Computed values

We ran DFT (r2SCAN) on trigonal TlScSnF6 [P3, no. 143] and found that its electron mass (in the ab plane) is 1.2 m_e and its electron mass (along c) is 1.1 m_e.
We ran r2SCAN+rVV10 on triclinic LiSc(IO3)4 [P-1, no. 2] and found that its electron mass (at 10° from c) is 0.83 m_e, its electron mass (at 7° from the normal to the ac plane) is 1.2 m_e and its electron mass (at 7° from the normal to the bc plane) is 1.8 m_e.
When triclinic FrNi(SeO4)2 [P-1, no. 2] is calculated with r2SCAN+U, the electron mass (at 5° from [110]) is 3.2 m_e and the electron mass (at 24° from [1−10]) is 27 m_e.
When RbLiWO4 [Cc] is calculated with DFT (r2SCAN), the electron mass (at 14° from c) is 0.63 m_e, the electron mass (at 14° from the normal to the bc plane) is 0.73 m_e and the electron mass (along b) is 0.80 m_e.